Simulation summary

According to DFT-r2SCAN, W2CoPt4Cu in #123 has a cell volume (Z = 1) of 115.9 Å³.
At the DFT-PBEsol level, CrTeO6 in #127 shows a cell volume (Z = 2) of 194.5 Å³.
At the DFT-r2SCAN level, PtTi9O20 in #65 shows a cell volume (60 atoms) of 627.6 Å³.
At the PET-OMat-S (machine-learned potential) level, In2BAlN4 in #8 shows a cell volume of 188.6 Å³, a number of atoms in the cell of 16 and a volume per atom of 11.79 Å³.